{"compound": "AuAl5S8", "space_group": "F-43m, cubic", "method": "r²SCAN", "maximum polar LO phonon wavenumber [1/cm]": 477}